Task: estimate the r²SCAN result for Y₆C₂OS₃ (space group #12).
Answer: reflectance (450 nm) 25 %, reflectance (550 nm) 24 %, reflectance (633 nm) 17 % and reflectance (650 nm) 14 %

Task: estimate the r²SCAN result for LaScMgSn₂ (space group #119).
Answer: reflectance (450 nm) 39 %, reflectance (550 nm) 46 %, reflectance (633 nm) 48 % and reflectance (650 nm) 48 %

Q: What does r²SCAN give for Ca3Ag4Zn2 (space group C2/m)?
A: The reflectance (450 nm) is 74 %, the reflectance (550 nm) is 75 %, the reflectance (633 nm) is 70 % and the reflectance (650 nm) is 70 %.

Task: estimate the r²SCAN result for LaPd₈In₂ (space group #12).
Answer: reflectance (450 nm) 51 %, reflectance (550 nm) 54 %, reflectance (633 nm) 55 % and reflectance (650 nm) 55 %

Task: estimate the r²SCAN result for BaMgRh (space group #129).
Answer: reflectance (450 nm) 52 %, reflectance (550 nm) 51 %, reflectance (633 nm) 57 % and reflectance (650 nm) 57 %

Task: estimate the r²SCAN result for TbPt₂Sn (space group #194).
Answer: reflectance (450 nm) 34 %, reflectance (550 nm) 40 %, reflectance (633 nm) 52 % and reflectance (650 nm) 53 %

Task: estimate the r2SCAN+rVV10 result for AlSnS₂ (space group #156).
Answer: reflectance (450 nm) 28 %, reflectance (550 nm) 39 %, reflectance (633 nm) 43 % and reflectance (650 nm) 45 %

Q: What does r²SCAN give for SrCaAgAu (space group #216)?
A: The reflectance (450 nm) is 54 %, the reflectance (550 nm) is 42 %, the reflectance (633 nm) is 37 % and the reflectance (650 nm) is 38 %.

Task: estimate the r²SCAN result for Ag₆AuSn (space group #25).
Answer: reflectance (450 nm) 68 %, reflectance (550 nm) 77 %, reflectance (633 nm) 79 % and reflectance (650 nm) 80 %

Task: estimate the r²SCAN result for Ca₂Cu₃GaGe₄ (space group #115).
Answer: reflectance (450 nm) 50 %, reflectance (550 nm) 46 %, reflectance (633 nm) 48 % and reflectance (650 nm) 49 %

Q: What does r²SCAN give for InGa2Sn2 (space group I4/mmm)?
A: The reflectance (450 nm) is 77 %, the reflectance (550 nm) is 75 %, the reflectance (633 nm) is 74 % and the reflectance (650 nm) is 73 %.

Task: estimate the r²SCAN result for CoRuAl₂ (space group #123).
Answer: reflectance (450 nm) 46 %, reflectance (550 nm) 50 %, reflectance (633 nm) 45 % and reflectance (650 nm) 44 %

Task: estimate the r²SCAN result for HfMo₅ (space group #65).
Answer: reflectance (450 nm) 57 %, reflectance (550 nm) 60 %, reflectance (633 nm) 60 % and reflectance (650 nm) 61 %

Q: What does r²SCAN give for La₃Pt₄Al₂ (space group #12)?
A: The reflectance (450 nm) is 42 %, the reflectance (550 nm) is 46 %, the reflectance (633 nm) is 54 % and the reflectance (650 nm) is 55 %.

Task: estimate the r²SCAN result for Sc6SnGe2S3 (space group C2/m).
Answer: reflectance (450 nm) 38 %, reflectance (550 nm) 45 %, reflectance (633 nm) 45 % and reflectance (650 nm) 45 %

Q: What does r²SCAN give for CuSb (space group #194)?
A: The reflectance (450 nm) is 71 %, the reflectance (550 nm) is 78 %, the reflectance (633 nm) is 82 % and the reflectance (650 nm) is 82 %.

Q: What does r²SCAN give for BaSrAu₄ (space group #191)?
A: The reflectance (450 nm) is 38 %, the reflectance (550 nm) is 47 %, the reflectance (633 nm) is 45 % and the reflectance (650 nm) is 44 %.

Task: estimate the r²SCAN result for CaNiRhAs₂ (space group #129).
Answer: reflectance (450 nm) 41 %, reflectance (550 nm) 53 %, reflectance (633 nm) 53 % and reflectance (650 nm) 52 %

Task: estimate the r²SCAN result for ScRh₂Si (space group #63).
Answer: reflectance (450 nm) 41 %, reflectance (550 nm) 47 %, reflectance (633 nm) 50 % and reflectance (650 nm) 49 %

Q: What does r²SCAN give for Sc₄Ru₅Ga (space group #123)?
A: The reflectance (450 nm) is 43 %, the reflectance (550 nm) is 38 %, the reflectance (633 nm) is 39 % and the reflectance (650 nm) is 42 %.

Task: estimate the r²SCAN result for Rh₂Zn₃ (space group #83).
Answer: reflectance (450 nm) 50 %, reflectance (550 nm) 55 %, reflectance (633 nm) 58 % and reflectance (650 nm) 58 %

Task: estimate the r²SCAN result for Cu₈ZnAl₄ (space group #25).
Answer: reflectance (450 nm) 64 %, reflectance (550 nm) 66 %, reflectance (633 nm) 70 % and reflectance (650 nm) 69 %

Q: What does r²SCAN give for Ni₉InSb₂ (space group #123)?
A: The reflectance (450 nm) is 49 %, the reflectance (550 nm) is 62 %, the reflectance (633 nm) is 68 % and the reflectance (650 nm) is 69 %.

Q: What does r²SCAN give for CaHf₂ZrN₄ (space group #74)?
A: The reflectance (450 nm) is 7 %, the reflectance (550 nm) is 51 %, the reflectance (633 nm) is 70 % and the reflectance (650 nm) is 70 %.

Q: What does r²SCAN give for SrCuGe (space group I41md)?
A: The reflectance (450 nm) is 41 %, the reflectance (550 nm) is 55 %, the reflectance (633 nm) is 61 % and the reflectance (650 nm) is 61 %.

Q: What does r²SCAN give for CaNi₄Ga₂ (space group #136)?
A: The reflectance (450 nm) is 51 %, the reflectance (550 nm) is 60 %, the reflectance (633 nm) is 63 % and the reflectance (650 nm) is 63 %.

Task: estimate the r²SCAN result for Fe₂Ni₅Cu (space group #139).
Answer: reflectance (450 nm) 65 %, reflectance (550 nm) 65 %, reflectance (633 nm) 65 % and reflectance (650 nm) 65 %

Q: What does r²SCAN give for La₄IrAu (space group #11)?
A: The reflectance (450 nm) is 42 %, the reflectance (550 nm) is 59 %, the reflectance (633 nm) is 64 % and the reflectance (650 nm) is 65 %.

Q: What does r²SCAN give for MgZn₁₁Ga (space group #12)?
A: The reflectance (450 nm) is 83 %, the reflectance (550 nm) is 83 %, the reflectance (633 nm) is 82 % and the reflectance (650 nm) is 82 %.

Q: What does r²SCAN give for ErCuP₂ (space group #62)?
A: The reflectance (450 nm) is 44 %, the reflectance (550 nm) is 44 %, the reflectance (633 nm) is 42 % and the reflectance (650 nm) is 42 %.

Task: estimate the r²SCAN result for PdCuAu14 (space group P4/mmm).
Answer: reflectance (450 nm) 48 %, reflectance (550 nm) 56 %, reflectance (633 nm) 70 % and reflectance (650 nm) 73 %

Task: estimate the r²SCAN result for La₃Ge₄Si₂ (space group #12).
Answer: reflectance (450 nm) 51 %, reflectance (550 nm) 63 %, reflectance (633 nm) 65 % and reflectance (650 nm) 66 %